Computed values

Ga4AsP3 (space group P-43m, no. 215); DFT-r2SCAN; quadrupole asymmetry parameter for phosphorus: 0.00
WCrRuPt (space group Pmmm); DFT-r2SCAN; quadrupole asymmetry parameter for ruthenium: 0.40
Hf2AuP (space group R-3m, no. 166); DFT-r2SCAN; quadrupole asymmetry parameter for hafnium: 0.00; phosphorus electric field gradient (Vzz): 0.10 ×10²¹ V/m²; quadrupole asymmetry parameter for phosphorus: 0.00
Ti3IrPd2 (space group P4/mmm); DFT-r2SCAN; quadrupole asymmetry parameter for palladium: 0.00
Hf2AuC (space group P6_3/mmc, no. 194); DFT-r2SCAN; quadrupole asymmetry parameter for hafnium: 0.00; quadrupole asymmetry parameter for carbon: 0.00
ScPd2Cu (space group P4/mmm); DFT-r2SCAN; quadrupole asymmetry parameter for copper: 0.00; absolute value of the nuclear quadrupole coupling constant of copper: 14.4 MHz; highest Cu NQR frequency: 7.22 MHz
LiSrCuF6 (space group P312, no. 149); DFT-r2SCAN; quadrupole asymmetry parameter for copper: 0.00; absolute value of the nuclear quadrupole coupling constant of copper: 1.41 MHz; highest Cu NQR frequency: 0.705 MHz; fluorine electric field gradient (Vzz): 12.0 ×10²¹ V/m²; quadrupole asymmetry parameter for fluorine: 0.17
Cs2NaC6N9 (space group P63/m); DFT-r2SCAN; quadrupole asymmetry parameter for carbon: 0.15
LaYAu (space group P4/nmm, no. 129); DFT-r2SCAN; quadrupole asymmetry parameter for lanthanum: 0.00; yttrium electric field gradient (Vzz): 1.24 ×10²¹ V/m²; quadrupole asymmetry parameter for yttrium: 0.00
TiMnNi2Pt2Al2 (space group P-4m2, no. 115); DFT-r2SCAN; quadrupole asymmetry parameter for nickel: 0.60; absolute value of the nuclear quadrupole coupling constant of nickel: 12.7 MHz; highest Ni NQR frequency: 6.74 MHz
LaMg2Au4Zn (space group R-3m, no. 166); DFT-r2SCAN; quadrupole asymmetry parameter for lanthanum: 0.00; highest La NQR frequency: 0.464 MHz; magnesium electric field gradient (Vzz): 1.05 ×10²¹ V/m²; quadrupole asymmetry parameter for magnesium: 0.00
La2BiSb (space group R-3m); r2SCAN+rVV10; quadrupole asymmetry parameter for antimony: 0.00; absolute value of the nuclear quadrupole coupling constant of antimony: 3.62 MHz; highest Sb NQR frequency: 1.09 MHz
SrCa2Sn (space group Cmcm, no. 63); DFT-r2SCAN; quadrupole asymmetry parameter for strontium: 0.36; quadrupole asymmetry parameter for calcium: 0.45
HfMnRuRh (space group F-43m, no. 216), Ru-99 Mossbauer data; DFT-r2SCAN; quadrupole asymmetry parameter for ruthenium: 0.00
ZnBe3Se4 (space group P-43m); DFT-r2SCAN; quadrupole asymmetry parameter for selenium: 0.00